When rhombohedral Al3Ga2PSb4 (R3m, rhombohedral) is calculated with r2SCAN, the cell volume (hexagonal axes, 30 atoms) is 819.1 Å³ and the volume per atom is 27.30 Å³.